Simulation summary

tin oxide (Sn2O) in No. 2 by r²SCAN+rVV10 → volume of the conventional unit cell 582.2 Å³, number of formula units Z 8
RuNiGe2 in Pmn21 by PET-OMat-S+D3(BJ) (machine-learned potential) → volume of the conventional unit cell 112.1 Å³, number of formula units Z 2
intermetallic La3Cu2Sn4 in No. 12 by optB88-vdW → volume of the conventional unit cell 486.5 Å³, number of formula units Z 2
tantalum tungsten carbide (TaWC2) in No. 187 by DFT (PBEsol) → volume of the conventional unit cell (Z = 1) 43.05 Å³